Formula  Space group  Theory  Result
tin sulfide Sn₄S₅  I4/m  vdW-DF3-opt2  unit cell volume (18 atoms) 440.5 Å³
CsBiS2  R-3m  MACE-MPA-0 (machine-learned potential)  unit cell volume (hexagonal axes) 380.6 Å³; number of atoms in the cell 12
Ca4Al3GaAs4O4  P1  DFT-r2SCAN  unit cell volume 309.7 Å³; number of formula units Z 1
YIr5  P6/mmm  DFT-r2SCAN  unit cell volume 103.1 Å³; number of formula units Z 1